Calculated properties

[rev-vdW-DF2] trigonal H2 N2 W1 (P-3m1): unit-cell volume (Z = 1) = 42.30 Å³
[DFT (PBEsol)] Lu4CTe3 (Cmmm): unit-cell volume (Z = 2) = 377.1 Å³, volume per atom = 23.57 Å³
[r2SCAN+rVV10] NaCdBi (P63mc): unit-cell volume (Z = 2) = 164.9 Å³, volume per atom = 27.48 Å³
[r2SCAN meta-GGA] rhombohedral Co1 Pd1 Rh2 Sc4 (R-3m): unit-cell volume (hexagonal axes) = 395.6 Å³, number of atoms in the cell = 24, volume per atom = 16.48 Å³
[r2SCANh] monoclinic O5 V2 (P2_1/c): unit-cell volume = 375.2 Å³, number of atoms in the cell = 28, volume per atom = 13.40 Å³
[rev-vdW-DF2] orthorhombic Sc2 Se2 Te1 (Immm): unit-cell volume = 264.6 Å³, number of formula units Z = 2
[DFT (PBEsol)] orthorhombic O6 Pb2 Sn1 Ti1 (Pmm2): unit-cell volume = 131.5 Å³, number of atoms in the cell = 10
[DFT (PBE)] rhombohedral ordered Hf0.5Zr0.5 (R-3m): unit-cell volume (hexagonal axes) = 137.6 Å³, number of atoms in the cell = 6